Ba2AlGaSi2H2 (Cm); DFT (r2SCAN) (remark: doubtful: it includes the strain energy of another functional's geometry); enthalpy of mixing ΔH_mix from the P3m1 end members BaGaSiH and BaAlSiH 0.823 meV/atom